Calculated properties

DFT (r2SCAN) gives Y3Pt2CuIn3 (P-62m) a G of 44.5 GPa, an E of 116 GPa, a Poisson ratio (ν) of 0.31, a density ρ of 9.23 g/cm³, a modulus of hydrostatic compression of 100 GPa and a universal anisotropic index of 0.94.
DFT (r2SCAN) predicts that F3 In2 (C2/m) has a G of 17.8 GPa, an E of 46.1 GPa, a Poisson ratio (ν) of 0.29, a density ρ of 5.29 g/cm³, a modulus of hydrostatic compression of 35.0 GPa and a universal anisotropic index of 0.77.